NaGaSe2 (I4/mcm) / r2SCAN+rVV10 (remark: the crystal is unstable) / energy given off on taking up O2: 4.59 eV per molecule
La4Ir9B2 (No. 164), species: O2 / r2SCAN+rVV10 / energy given off on taking up O2: 9.39 eV per molecule / mass that the first step takes up as O2: 2.1 %